monoclinic ZrFe₃Si₂ [C2/m, no. 12], (201̄)-oriented surface
functional: r²SCAN
surface formation energy: 2.15 J/m2

tetragonal SrCa₂MgRh [P4/mmm, no. 123]
functional: r²SCAN
worst-axis ρ_0λ: 26.0 ×10⁻¹⁶ Ω m²
transport spin polarisation: -11 %

Cu2MgGeSe4 [I-42m]
functional: r²SCAN
largest ω_LO among the polar modes: 303 cm⁻¹

rhombohedral cadmium sulphide (CdS) [R3m, no. 160], (0001) biaxial strain, ε = +2.25%
functional: r²SCAN
lowest ω_opt(Γ) (< 0 if imaginary): 31.05 cm⁻¹